Simulation summary

With r2SCAN, we obtain for rhombohedral TiTa4N5 (space group R-3m, no. 166) a total spin moment of 0.00 μB per formula unit.
With r2SCAN, we obtain for cubic IrSn2 (space group Im-3m, no. 229) (remark: the magnetic order is undecided) a total spin moment of 0.00 μB per formula unit.